DFT results

r2SCAN+rVV10 run on zinc-blende ZnS in #216 finished: unit cell volume = 155.0 Å³, number of formula units Z = 4
GGA-PBEsol run on BaMgIrO4 in I4mm finished: unit cell volume = 183.8 Å³, number of atoms in the cell = 14, volume per atom = 13.13 Å³
GGA-PBE run on In₃GaAs₄ in #38 finished: unit cell volume = 455.1 Å³, number of formula units Z = 2
r2SCAN+rVV10 run on In₃Te in #59 finished: unit cell volume = 225.5 Å³, number of formula units Z = 2
MACE-MPA-0 (machine-learned potential) run on Ag₂GaAlSe₄ in #121 finished: unit cell volume = 408.1 Å³, number of formula units Z = 2, volume per atom = 25.51 Å³
GGA-PBEsol run on ordered Zr₀.₅Ti₀.₅Si in #59 finished: unit cell volume (8 atoms) = 129.5 Å³
rev-vdW-DF2 run on SrScIn in #129 finished: unit cell volume = 191.8 Å³, number of atoms in the cell = 6, volume per atom = 31.96 Å³
rSCAN run on rock-salt hafnium nitride finished: unit cell volume = 91.52 Å³, number of formula units Z = 4
HSE03 run on LaNiON in #47 finished: unit cell volume (Z = 1) = 51.82 Å³
RPBE run on rock-salt scandium monoselenide finished: unit cell volume = 169.8 Å³, number of atoms in the cell = 8
MS2 run on Al3As2P in I-4m2 finished: unit cell volume (Z = 2) = 265.2 Å³
vdW-DF3-opt2 run on orthorhombic praseodymium scandate finished: unit cell volume (20 atoms) = 261.2 Å³